DFT results

We ran rVV10 on Pt3TeSe5 [R3, no. 146] and found that its cell volume V (hexagonal axes) is 610.2 Å³ and its number of atoms in the cell is 27.

We ran r²SCAN on Ta2Se5 [Cmmm] and found that its cell volume V is 396.9 Å³, its number of atoms in the cell is 14 and its volume per atom is 28.35 Å³.

When ScAl3N4 [Pmn21, no. 31] is calculated with r²SCAN, the cell volume V is 180.5 Å³ and the number of formula units Z is 2.

We ran optB88-vdW on Cs2LiAlF6 [P-3m1, no. 164] and found that its cell volume V is 163.1 Å³ and its number of formula units Z is 1.

When Rb2KNaCu2Sb2 [Pm, no. 6] is calculated with PBEsol (remark: doubtful: it relaxed to a cell whose proportions differ from the given one's by over 8%), the cell volume V (8 atoms) is 252.5 Å³.

When ordered Si0.5Sn0.25Ge0.25 [P-4m2, no. 115] is calculated with GFN1-xTB (tight binding), the cell volume V is 99.77 Å³ and the number of atoms in the cell is 4.

When Sr2CrO3 [Immm, no. 71] is calculated with r2SCAN+U, the cell volume V (12 atoms) is 178.1 Å³ and the volume per atom is 14.84 Å³.

We ran PBEsol on Y6AlTe2 [P-62m, no. 189] and found that its cell volume V is 242.7 Å³ and its number of atoms in the cell is 9.

We ran r2SCAN+rVV10 on tsumoite (BiTe) and found that its cell volume V is 419.2 Å³, its number of atoms in the cell is 12 and its volume per atom is 34.93 Å³.

When Ba2Cu3Se2Te2 [I4/mmm, no. 139] is calculated with PET-OMAD-S (machine-learned potential), the cell volume V is 468.9 Å³, the number of atoms in the cell is 18 and the volume per atom is 26.05 Å³.

We ran HSE06 on NiNb2O6 [Pbcn, no. 60] and found that its cell volume V is 401.4 Å³, its number of atoms in the cell is 36 and its volume per atom is 11.15 Å³.

We ran PBE+U on Ag2Cr3SbO8 [R-3m] and found that its cell volume V (hexagonal axes) is 530.5 Å³ and its number of atoms in the cell is 42.